Simulation summary

When YC2 on AlGaN2(000-1) is calculated with r²SCAN, the interface energy is 1.15 J/m². We ran r²SCAN on MgRh on a Ge(100) substrate and found that its interface energy is -0.08 J/m². We ran r²SCAN on Nb$_{4}$N$_{5}$ on an InGaAs$_{2}$(001) substrate and found that its interface energy is 1.65 J/m². When PtGe on AlGaN2(0001) is calculated with r²SCAN, the interface energy is 1.42 J/m². When TiSb on a β-Ga$_{2}$O$_{3}$(001) substrate is calculated with r²SCAN, the interface energy is -1.95 J/m². We ran r²SCAN on PtIn$_{2}$ on a Ge(110) substrate and found that its interface energy is 0.86 J/m². When Tb on a CdTe(001) substrate is calculated with r²SCAN, the interface energy is -1.71 J/m². When ZrNi on a Ge(110) substrate is calculated with r²SCAN, the interface energy is 0.18 J/m². We ran r²SCAN on Sn on an AlGaAs$_{2}$(001) substrate and found that its interface energy is 0.45 J/m².